Calculated properties

| compound | symmetry | theory | result |
|---|---|---|---|
| In<sub>2</sub>Sr<sub>2</sub>O<sub>5</sub> | No. 12 | DFT (r2SCAN) | occupation n_5s per In atom 0.6; mean energy of the filled indium 5s states measured from the valence band edge -4.67 eV; occupation n_5p per In atom 0.8; mean energy of the filled indium 5p states measured from the valence band edge -2.70 eV; occupation n_2p per O atom 5.1; mean energy of the filled oxygen 2p states measured from the valence band edge -1.64 eV |
| Ni2InGa | P63/mmc | DFT (r2SCAN) | occupation n_3d per Ni atom 8.9; E<sub>F</sub>-referenced center of mass of the occupied Ni 3d partial DOS -1.81 eV; occupation n_5s per In atom 1.1; E<sub>F</sub>-referenced center of mass of the occupied In 5s partial DOS -6.15 eV; occupation n_5p per In atom 2.3; E<sub>F</sub>-referenced center of mass of the occupied In 5p partial DOS -3.66 eV |
| Cr<sub>3</sub>NaO<sub>8</sub> | No. 12 | r2SCAN+U | occupation n_3d per Cr atom 3.9; mean energy of the filled chromium 3d states measured from the valence band edge -3.80 eV; occupation n_2p per O atom 4.7; mean energy of the filled oxygen 2p states measured from the valence band edge -2.99 eV |
| Ga<sub>2</sub>Cu<sub>3</sub>Ti<sub>4</sub> | No. 12 | DFT (r2SCAN) | occupation n_3d per Ti atom 3.0; E<sub>F</sub>-referenced center of mass of the occupied Ti 3d partial DOS -1.72 eV; occupation n_3d per Cu atom 9.6; E<sub>F</sub>-referenced center of mass of the occupied Cu 3d partial DOS -3.53 eV; occupation n_4s per Ga atom 1.3; E<sub>F</sub>-referenced center of mass of the occupied Ga 4s partial DOS -7.02 eV |
| PdGe<sub>14</sub>Si<sub>17</sub> | No. 6 | DFT (r2SCAN) | occupation n_3p per Si atom 2.7; E<sub>F</sub>-referenced center of mass of the occupied Si 3p partial DOS -3.98 eV |
| C12H9Cl5FeN3P3 | P21/m | r2SCAN+rVV10 | occupation n_3d per Fe atom 6.7; mean energy of the filled iron 3d states measured from the valence band edge -0.57 eV; occupation n_2p per C atom 2.8; mean energy of the filled carbon 2p states measured from the valence band edge -5.07 eV; occupation n_3p per P atom 1.5; mean energy of the filled phosphorus 3p states measured from the valence band edge -7.67 eV |